Simulation summary

- MnBr2 [P-3m1]: vdW-DF2 (remark: not the ground state) cell volume V (3 atoms) 87.08 Å³
- GdCuO₃ [#62]: hybrid DFT (HSE06) cell volume V (20 atoms) 235.2 Å³, volume per atom 11.76 Å³
- sodium niobate [#99]: DFT (r2SCAN) cell volume V 62.25 Å³, number of formula units Z 1, volume per atom 12.45 Å³
- MnGa₄O₈ [#12]: r2SCAN+U cell volume V 282.4 Å³, number of atoms in the cell 26, volume per atom 10.86 Å³